DFT results

Q: What does r2SCAN give for MgIr₂Ge (#225)?
A: The mean Mg Bader volume is 4.5 Å3, the mean Ir Bader volume is 20.0 Å3 and the mean Ge Bader volume is 11.9 Å3.

Q: What does r2SCAN give for NaOsO₂F₂ (#14)?
A: The mean Na Bader volume is 8.3 Å3, the mean Os Bader volume is 10.8 Å3, the mean O Bader volume is 13.2 Å3 and the mean F Bader volume is 14.8 Å3.

Task: estimate the r2SCAN+U result for RaPuCl6 (R-3).
Answer: mean Ra Bader volume 33.6 Å3, mean Pu Bader volume 18.0 Å3 and mean Cl Bader volume 35.7 Å3

Q: What does r2SCAN give for Sc3Au2Zn4 (C2/m)?
A: The mean Sc Bader volume is 11.5 Å3, the mean Au Bader volume is 26.6 Å3 and the mean Zn Bader volume is 17.6 Å3.

Q: What does r2SCAN+rVV10 give for C₅H₆N₂OSe (#14)?
A: The mean C Bader volume is 8.4 Å3, the mean H Bader volume is 4.9 Å3, the mean O Bader volume is 16.9 Å3, the mean N Bader volume is 12.9 Å3 and the mean Se Bader volume is 35.3 Å3.

Task: estimate the r2SCAN result for Ni₅Ir₄Ga₄ (#87).
Answer: mean Ni Bader volume 11.1 Å3, mean Ir Bader volume 16.5 Å3 and mean Ga Bader volume 10.7 Å3

Q: What does r2SCAN give for PdAuSb₄ (#14)?
A: The mean Pd Bader volume is 20.0 Å3, the mean Au Bader volume is 23.8 Å3 and the mean Sb Bader volume is 25.4 Å3.

Task: estimate the r2SCAN+rVV10 result for BiSb (P2/m).
Answer: mean Bi Bader volume 33.1 Å3 and mean Sb Bader volume 33.8 Å3

Q: What does r2SCAN+U give for FeAl(BO₃)₂ (#148)?
A: The mean Fe Bader volume is 7.6 Å3, the mean Al Bader volume is 3.2 Å3, the mean B Bader volume is 1.4 Å3 and the mean O Bader volume is 11.8 Å3.

Q: What does r2SCAN give for ScTa₂Pt₉ (#123)?
A: The mean Sc Bader volume is 9.3 Å3, the mean Ta Bader volume is 11.8 Å3 and the mean Pt Bader volume is 17.3 Å3.

Task: estimate the r2SCAN+U result for AgZnCo₂F₈ (#65).
Answer: mean Ag Bader volume 15.1 Å3, mean Zn Bader volume 8.5 Å3, mean Co Bader volume 9.4 Å3 and mean F Bader volume 13.1 Å3

Task: estimate the r2SCAN+U result for Ba3LaFe2O9 (P-3m1).
Answer: mean Ba Bader volume 22.0 Å3, mean La Bader volume 16.7 Å3, mean Fe Bader volume 6.9 Å3 and mean O Bader volume 12.9 Å3